{"formula": "tetragonal RhTc2Si2", "sg": "I4/mmm, #139", "xc": "PBEsol", "formation energy per atom [eV/atom]": -0.56}